Crystal	Symmetry	Functional	Result
α-Mg3Bi2	P-3m1	r²SCAN+D3	conventional cell volume (5 atoms) 136.3 Å³
CSe2	P63/mmc	vdW-DF2	unit cell volume 117.4 Å³; number of formula units Z 2; volume per atom 19.56 Å³
Na2Ga2S2TeSe	Pm	r2SCAN meta-GGA	unit cell volume 222.3 Å³; number of atoms in the cell 8
Hf3Zn2In	P4/mmm	DFT (PBEsol)	volume of the unit cell 110.7 Å³; number of atoms in the cell 6
W6Si3C2N	P2	DFT (PBEsol)	volume of the conventional unit cell (12 atoms) 153.8 Å³; volume per atom 12.81 Å³
Pd12CoGd	Fm-3c	PBE+U	cell volume (112 atoms) 1912 Å³
triple perovskite barium cobalt niobate	-	PET-OMat-S (machine-learned potential)	cell volume 213.6 Å³; number of atoms in the cell 15
Fe4NiCo3	Im-3m	HSE06 hybrid DFT	unit cell volume (16 atoms) 191.6 Å³
Ga2InTe3	C2/m	vdW-DF3-opt2	volume of the unit cell 768.0 Å³; number of atoms in the cell 24
Rb5K4Pt2C4I5	C2/m	rev-vdW-DF2	volume of the conventional unit cell (40 atoms) 1482 Å³
Cu8V	I4/mmm	DFT (PBEsol)	unit cell volume (Z = 2) 211.0 Å³; volume per atom 11.72 Å³
hexagonal diamond silicon	P6_3/mmc	rSCAN	cell volume (4 atoms) 80.52 Å³
cesium bismuthide	Fm-3m	DFT-LDA	unit cell volume 715.5 Å³; number of formula units Z 4; volume per atom 44.72 Å³
TaScPb2S6	C2/m	PET-OMat-S (machine-learned potential)	volume of the conventional unit cell 463.3 Å³; number of atoms in the cell 20
ZrSrSi2O7	P2_1/c	r2SCAN meta-GGA	unit cell volume 589.2 Å³; number of formula units Z 4
AlZnPt2	P4/mmm	r²SCAN+rVV10	volume of the unit cell 56.36 Å³; number of atoms in the cell 4